Computed values

| crystal | method | remark | result |
|---|---|---|---|
| SnSe monolayer/W(110) interface | r²SCAN+rVV10 with HSE06 band edges | the sheet didn't stay whole; this method failed a lab check: a barrier's change between two contacts, against spectra | electron injection barrier 0.84 eV; hole injection barrier 0.706 eV |
| Pnma NiSi(001) on P-3m1 BaMg2P2(10-11) | r²SCAN+rVV10 with HSE06 band edges | this method failed a lab check: a barrier's change between two metals on one substrate | electron injection barrier 0.09 eV; hole injection barrier 1.67 eV |
| orthorhombic RuB2(110)/cubic GaN(110) Schottky contact | r²SCAN+rVV10 with HSE06 band edges | this method failed a lab check: a barrier's change between two metals on one substrate | electron injection barrier 0.91 eV; hole injection barrier 2.09 eV |
| hexagonal MoC(10-10)/rhombohedral Sr2NI(0001) Schottky contact | r²SCAN+rVV10 with HSE06 band edges | this method failed a lab check: a barrier's change between two metals on one substrate | electron injection barrier 1.88 eV; hole injection barrier 0.92 eV |
| tetragonal Hf3Te2(001)/sulvanite-type Cu3VSe4(100) Schottky contact | r²SCAN+rVV10 with HSE06 band edges | this method failed a lab check: a barrier's change between two metals on one substrate | electron injection barrier 0.97 eV; hole injection barrier 0.73 eV |
| cubic ScAl3(100)/tetragonal BaHfN2(001) Schottky contact, lattice match 2 | r²SCAN+rVV10 with HSE06 band edges | this method failed a lab check: a barrier's change between two metals on one substrate | electron injection barrier 1.79 eV; hole injection barrier 0.354 eV |
| amorphous Nb0.6Zr0.4O2.3 on GaN | r²SCAN with hybrid band edges | a learned potential made the glass; this method failed a lab check: barrier for electrons | conduction band offset (barrier for electrons) 0.714 eV |
| Ti5Si3 on Si(111), with segregated Sc | r²SCAN with HSE06 band edges | this method failed its lab check | electron injection barrier 0.29 eV; hole injection barrier 0.83 eV |
| antifluorite Ir2P(100)/rock-salt TbN(100) Schottky contact | r²SCAN+rVV10 with HSE06 band edges | this method failed a lab check: a barrier's change between two metals on one substrate; 4f levels left out | electron injection barrier 0.02 eV; hole injection barrier 0.71 eV |
| Ir(111) on TiO2-ended SrTiO3(001) (cubic perovskite structure) | r²SCAN+rVV10 with HSE06 band edges | - | electron injection barrier 0.52 eV |
| rock-salt NdS(100)/tetragonal Ba3TiS5(001) Schottky contact | r²SCAN+rVV10 with HSE06 band edges | this method failed a lab check: a barrier's change between two metals on one substrate; 4f levels left out | electron injection barrier 0.30 eV; hole injection barrier 1.90 eV |
| Zr3Co on 4H-SiC(000-1) | r²SCAN with HSE06 band edges | this method failed its lab check | electron injection barrier 0.88 eV; hole injection barrier 2.26 eV |
| ZrNi2Ga/AlN(000-1) metal-semiconductor junction | r²SCAN with HSE06 band edges | this method failed its lab check | electron injection barrier 2.43 eV; hole injection barrier 3.18 eV |
| MoSi2N4 monolayer/Al(100) interface | r²SCAN+rVV10 with HSE06 band edges | this method failed a lab check: a barrier's change between two contacts, against spectra | electron injection barrier 0.684 eV; hole injection barrier 1.69 eV |
| Nb3Se4 on AlGaAs2(110) | r²SCAN with HSE06 band edges | this method failed its lab check | electron injection barrier 1.04 eV; hole injection barrier 0.70 eV |
| cubic ScPt3(100)/chalcopyrite CaGeN2(001) Schottky contact | r²SCAN+rVV10 with HSE06 band edges | this method failed a lab check: a barrier's change between two metals on one substrate | electron injection barrier 2.15 eV; hole injection barrier 1.86 eV |
| trigonal Co2AlSi2(11-20)/cubic CaO(100) Schottky contact | r²SCAN+rVV10 with HSE06 band edges | this method failed a lab check: a barrier's change between two metals on one substrate | electron injection barrier 2.77 eV; hole injection barrier 2.54 eV |
| Au(111) on YF3(001) (β-YF3 structure) | r²SCAN+rVV10 with HSE06 band edges | - | electron injection barrier 5.30 eV |
| hexagonal C(0001)/tetragonal Sr4P2O(001) Schottky contact, lattice match 3 | r²SCAN+rVV10 with HSE06 band edges | this method failed a lab check: a barrier's change between two metals on one substrate | electron injection barrier 1.36 eV; hole injection barrier 0.544 eV |
| rock-salt ThSe(100)/tetragonal NaMgAs(001) Schottky contact | r²SCAN+rVV10 with HSE06 band edges | this method failed a lab check: a barrier's change between two metals on one substrate | electron injection barrier -0.33 eV; hole injection barrier 2.09 eV |
| P4/mbm V3B2(100) on P-4m2 CdZnTe2(100) [zincblende (110)] | r²SCAN+rVV10 with HSE06 band edges | this method failed a lab check: a barrier's change between two metals on one substrate | electron injection barrier 0.408 eV; hole injection barrier 1.12 eV |
| orthorhombic NiGe(101)/tetragonal Zn3P2(101) Schottky contact | r²SCAN+rVV10 with HSE06 band edges | this method failed a lab check: a barrier's change between two metals on one substrate | electron injection barrier 0.551 eV; hole injection barrier 0.620 eV |
| Au(111) bonded to La2O3(0001) | r²SCAN+rVV10 with HSE06 band edges | - | electron injection barrier 3.07 eV |
| CuZn(110) bonded to corundum-structured Al2O3(11−20) | r²SCAN+rVV10 with HSE06 band edges | - | electron injection barrier 3.36 eV |